monoclinic AgPd3Au2Sn8 (Pm, no. 6)
functional: PET-OMat-S (machine-learned potential)
unit cell volume (14 atoms): 324.7 Å³

NaYAsBr (R3m)
functional: DFT (LDA)
unit cell volume (hexagonal axes, Z = 3): 303.5 Å³
volume per atom: 25.29 Å³

MgTiAg4 (Cmmm)
functional: HSE12
unit cell volume (12 atoms): 206.8 Å³

Ba2FeNbO6 (I4/mmm)
functional: SevenNet-l3i5 (machine-learned potential)
unit cell volume (20 atoms): 276.8 Å³

hcp Cu
functional: GFN1-xTB (tight binding)
unit cell volume (2 atoms): 28.01 Å³

hexagonal Zr5CuIn3 (P-62m, no. 189)
functional: DFT (r2SCAN)
unit cell volume: 386.5 Å³
number of atoms in the cell: 18

cubic Y3InN (Pm-3m, no. 221)
functional: WC
unit cell volume (Z = 1): 107.7 Å³
volume per atom: 21.53 Å³

orthorhombic MgCoTe3 (Pmn2_1, no. 31)
functional: r2SCAN+rVV10
unit cell volume (80 atoms): 1920 Å³

orthorhombic Ca2MgSbBi (Cmc2_1, no. 36)
functional: hybrid DFT (HSE06)
unit cell volume: 612.1 Å³
number of formula units Z: 4

orthorhombic Cd4TeS3 (Pmm2, no. 25)
functional: HSE06+D3
unit cell volume (8 atoms): 211.8 Å³

monoclinic GaAl3P3As (Cm, no. 8)
functional: GFN1-xTB (tight binding)
unit cell volume: 347.0 Å³
number of formula units Z: 2

monoclinic CdZn4Te5 (Cm, no. 8)
functional: SevenNet-l3i5 (machine-learned potential)
unit cell volume: 616.9 Å³
number of formula units Z: 2
volume per atom: 30.84 Å³

cubic Y6Co6Ni16Sn (Fm-3m, no. 225)
functional: DFT (r2SCAN)
unit cell volume (Z = 4): 1666 Å³

PtZrSe3Te (Pm)
functional: rev-vdW-DF2
unit cell volume: 143.1 Å³
number of formula units Z: 1

monoclinic Si4N4SO (Cm, no. 8)
functional: DFT (PBEsol)
unit cell volume (20 atoms): 250.8 Å³

Pd6PtAu (P4/mmm)
functional: DFT (r2SCAN)
unit cell volume: 122.4 Å³
number of atoms in the cell: 8
volume per atom: 15.30 Å³

RuIr (P-3m1)
functional: vdW-DF
unit cell volume: 58.80 Å³
number of atoms in the cell: 4
volume per atom: 14.70 Å³

rhombohedral Ca4Ag2InGa (R-3m, no. 166)
functional: DFT (PBEsol)
unit cell volume (hexagonal axes): 595.6 Å³
number of formula units Z: 3
volume per atom: 24.81 Å³

HfZr2 (P6/mmm)
functional: hybrid DFT (HSE06)
unit cell volume: 68.17 Å³
number of atoms in the cell: 3
volume per atom: 22.72 Å³

trigonal Ta6C2NCl6 (P-31m, no. 162)
functional: r2SCAN+rVV10
unit cell volume (Z = 1): 253.1 Å³

trigonal MgCd2Zn3Te6 (P3m1, no. 156)
functional: PET-OMat-S (machine-learned potential)
unit cell volume (12 atoms): 391.1 Å³
volume per atom: 32.60 Å³

CaSn3GeO9 (C2)
functional: DFT (r2SCAN)
unit cell volume: 402.9 Å³
number of atoms in the cell: 28

Sb2Se2S (R-3m)
functional: r2SCAN+rVV10
unit cell volume (hexagonal axes): 392.6 Å³
number of formula units Z: 3

orthorhombic HfTa3Si4 (Pmm2, no. 25)
functional: DFT (PBE)
unit cell volume (8 atoms): 132.5 Å³
volume per atom: 16.56 Å³